* LaRh₃Ge₂ (space group #191): r2SCAN meta-GGA conventional cell volume 105.0 Å³, number of formula units Z 1
* MgIrF₇ (space group #74): r2SCAN meta-GGA conventional cell volume (Z = 4) 537.5 Å³
* FeC₂ (space group #71): DFT (PBEsol) conventional cell volume (6 atoms) 44.65 Å³, volume per atom 7.441 Å³
* Li₂Sc₂STe₃ (space group #5): r²SCAN+D3(BJ)-ATM conventional cell volume 482.3 Å³, number of atoms in the cell 16
* K₂SrZn₂SeS₃ (space group #8): SevenNet-0+D3(BJ) (machine-learned potential) conventional cell volume 454.4 Å³, number of atoms in the cell 18
* Fr2MoOCl5 (space group I4mm): r2SCAN meta-GGA conventional cell volume 572.3 Å³, number of atoms in the cell 18
* Al₃Mo₂ (space group #69): DFT (PBEsol) conventional cell volume 311.0 Å³, number of formula units Z 4, volume per atom 15.55 Å³
* LiGe₂ (space group #166): PET-MAD-S 1.6 (machine-learned potential) conventional cell volume (hexagonal axes, 9 atoms) 180.7 Å³
* Bi₂VAsO₈ (space group #82): SCAN conventional cell volume 303.9 Å³, number of formula units Z 2
* Ga₂AlAs₂P (space group #8): optPBE-vdW conventional cell volume 550.0 Å³, number of formula units Z 4
* Li5MoNAs2 (space group P4/mmm): r2SCAN meta-GGA conventional cell volume (9 atoms) 121.6 Å³, volume per atom 13.51 Å³
* AgNaSn₂Br₆ (space group #146): SevenNet-0 (machine-learned potential) conventional cell volume (hexagonal axes, 30 atoms) 1029 Å³, volume per atom 34.29 Å³